{"formula": "Sc2InSe", "sg": "R3m", "xc": "DFT-r2SCAN", "reflectance at 450 nm [%]": 41, "reflectance at 550 nm [%]": 49, "reflectance at 633 nm [%]": 51, "reflectance at 650 nm [%]": 51}
{"formula": "VWRhPt", "sg": "Pmmm", "xc": "DFT-r2SCAN", "reflectance at 450 nm [%]": 59, "reflectance at 550 nm [%]": 65, "reflectance at 633 nm [%]": 63, "reflectance at 650 nm [%]": 63}
{"formula": "LaNiPdSnSb", "sg": "P4/nmm, #129", "xc": "DFT-r2SCAN", "reflectance at 450 nm [%]": 39, "reflectance at 550 nm [%]": 45, "reflectance at 633 nm [%]": 43, "reflectance at 650 nm [%]": 44}
{"formula": "Nb4GaC2", "sg": "R-3m", "xc": "DFT-r2SCAN", "reflectance at 450 nm [%]": 51, "reflectance at 550 nm [%]": 58, "reflectance at 633 nm [%]": 53, "reflectance at 650 nm [%]": 53}
{"formula": "Y₈NTe₃S₃", "sg": "R-3m, #166", "xc": "r2SCAN+rVV10", "reflectance at 450 nm [%]": 32, "reflectance at 550 nm [%]": 42, "reflectance at 633 nm [%]": 47, "reflectance at 650 nm [%]": 48}
{"formula": "PdPt₂B", "sg": "Pnma, #62", "xc": "DFT-r2SCAN", "reflectance at 450 nm [%]": 51, "reflectance at 550 nm [%]": 55, "reflectance at 633 nm [%]": 59, "reflectance at 650 nm [%]": 60}
{"formula": "Zn₃Al₂", "sg": "R-3m, #166", "xc": "DFT-r2SCAN", "reflectance at 450 nm [%]": 84, "reflectance at 550 nm [%]": 78, "reflectance at 633 nm [%]": 81, "reflectance at 650 nm [%]": 82}
{"formula": "SrRh₃", "sg": "R-3m, #166", "xc": "DFT-r2SCAN", "reflectance at 450 nm [%]": 61, "reflectance at 550 nm [%]": 68, "reflectance at 633 nm [%]": 68, "reflectance at 650 nm [%]": 68}
{"formula": "La₂Cu₃Au₂", "sg": "C2/m, #12", "xc": "DFT-r2SCAN", "reflectance at 450 nm [%]": 45, "reflectance at 550 nm [%]": 54, "reflectance at 633 nm [%]": 63, "reflectance at 650 nm [%]": 64}
{"formula": "AgAuSe₂", "sg": "C2/m, #12", "xc": "DFT-r2SCAN", "reflectance at 450 nm [%]": 42, "reflectance at 550 nm [%]": 44, "reflectance at 633 nm [%]": 47, "reflectance at 650 nm [%]": 48}
{"formula": "Y₂PdPt₄Al₃", "sg": "P-4m2, #115", "xc": "DFT-r2SCAN", "reflectance at 450 nm [%]": 46, "reflectance at 550 nm [%]": 54, "reflectance at 633 nm [%]": 57, "reflectance at 650 nm [%]": 57}
{"formula": "Eu₂ZnGa", "sg": "Fm-3m, #225", "xc": "DFT-r2SCAN", "reflectance at 450 nm [%]": 58, "reflectance at 550 nm [%]": 51, "reflectance at 633 nm [%]": 50, "reflectance at 650 nm [%]": 50}